r²SCAN+rVV10 run on monoclinic Li2KRbO2 (010) surface in C2/m finished: surface semilocal electron affinity = -1.43 eV, surface semilocal ionisation energy = 1.74 eV
r2SCAN run on Zn3Mo2O9 in P21/m, (101) surface (remark: about 1.2 eV more on a face of like energy) finished: surface semilocal electron affinity = 3.60 eV, surface semilocal ionisation energy = 7.16 eV
r2SCAN run on scheelite NbGdO4 (001) surface finished: surface semilocal electron affinity = 3.23 eV, surface semilocal ionisation energy = 7.64 eV
r²SCAN+rVV10 run on rhombohedral Hf3Li4S8 (0001) surface in R-3m finished: surface semilocal electron affinity = 3.02 eV, surface semilocal ionisation energy = 4.59 eV